Calculated properties

Formula; Symmetry; Functional; Remark; Result
CaCu5-type Co5Th; -; r2SCAN; -; cell volume (Z = 1) 84.78 Å³
Hf3Zr3PdBi2; P-62m; r2SCAN; -; cell volume (9 atoms) 201.0 Å³
HgAgSBr; Pmma, no. 51; PBE; -; unit cell volume (16 atoms) 455.4 Å³
Sn5SiGe2; Cm, no. 8; PBEsol; -; "cell volume 474.1 Å³; number of formula units Z 2"
BN; P-6m2, no. 187; GFN1-xTB (tight binding); -; "unit-cell volume (4 atoms) 37.02 Å³; volume per atom 9.254 Å³"
rhombohedral CrBr3; -; LDA; -; "conventional cell volume (hexagonal axes) 583.9 Å³; number of formula units Z 6"
SnCdPbS3; P3m1, no. 156; HISS; -; conventional cell volume (Z = 1) 141.4 Å³
Al4CoCaAs2; R-3m, no. 166; r2SCAN; -; "volume of the conventional unit cell (hexagonal axes, 24 atoms) 451.4 Å³; volume per atom 18.81 Å³"
NbTa2N3; P-6, no. 174; revPBE; -; unit-cell volume (6 atoms) 70.22 Å³
In2NaRbO4; P2/m, no. 10; r2SCAN; -; "volume of the unit cell 114.6 Å³; number of formula units Z 1"
NiPd3Au3In2; Cm; r2SCAN; -; "cell volume V 294.4 Å³; number of formula units Z 2"
GeSi2; C2/m; optB86b-vdW; -; "unit cell volume 256.2 Å³; number of atoms in the cell 12; volume per atom 21.35 Å³"
CdPSeTe2; C2/m, no. 12; r2SCAN+D4; -; "unit cell volume 587.3 Å³; number of formula units Z 4"
SnZr2SrBa2O9; P3m1, no. 156; rigid-ion Morse (force field); -; "conventional cell volume 215.6 Å³; number of formula units Z 1"
LiCaScF6; P3; PET-MAD-S 1.6 (machine-learned potential); -; unit cell volume (Z = 1) 94.53 Å³
ordered ZnSe0.5Te0.5; Pmn2_1, no. 31; PBE+D3(BJ); -; "volume of the conventional unit cell 205.3 Å³; number of atoms in the cell 8"
NiZr3Sc3Sb2; P-62m, no. 189; PBEsol; -; "cell volume (9 atoms) 188.6 Å³; volume per atom 20.96 Å³"
beta-PdCu; -; PET-OMat-S (machine-learned potential); -; "unit cell volume 27.24 Å³; number of formula units Z 1; volume per atom 13.62 Å³"
Al4GaP2As3; R3m, no. 160; r2SCAN; -; "volume of the conventional unit cell (hexagonal axes) 656.6 Å³; number of formula units Z 3"
PrNaO2; I4_1/amd, no. 141; r2SCAN; -; cell volume V (16 atoms) 253.6 Å³
3C-SiC; -; PBE; -; volume of the unit cell (Z = 4) 84.01 Å³
Mg4BeS5; I-4m2, no. 119; PBEsol; -; "cell volume V 413.6 Å³; number of formula units Z 2"
PbSnGe7Si; Cm, no. 8; r2SCAN; -; "volume of the conventional unit cell (20 atoms) 505.4 Å³; volume per atom 25.27 Å³"
ordered Mg0.6Zn0.4O; Immm, no. 71; PET-OMat-S (machine-learned potential); -; "unit-cell volume 197.5 Å³; number of atoms in the cell 20"
Co3Pr4O10; I4/mmm, no. 139; r2SCAN+U; -; "volume of the conventional unit cell 408.0 Å³; number of formula units Z 2; volume per atom 12.00 Å³"
VNb3Lu4O16; P1, no. 1; r2SCAN+rVV10; -; unit cell volume (Z = 1) 279.4 Å³
CrSbF6; R-3, no. 148; PET-OMat-S (machine-learned potential); -; "unit-cell volume (hexagonal axes) 405.9 Å³; number of formula units Z 3; volume per atom 16.91 Å³"
Mg2Pb; Fm-3m; HSE06; -; "unit-cell volume 319.3 Å³; number of atoms in the cell 12"
Ti3Cd2B4; P-3m1; r2SCAN; -; volume of the unit cell (Z = 1) 109.8 Å³
SiOI2; Pna2_1, no. 33; r2SCAN; -; "conventional cell volume 588.2 Å³; number of atoms in the cell 16"
Sc3Mg4Al; P4mm; PBEsol; -; volume of the conventional unit cell (8 atoms) 173.1 Å³
cubic Laves phase Al2U; -; r2SCAN; doubtful; cell volume V (24 atoms) 458.3 Å³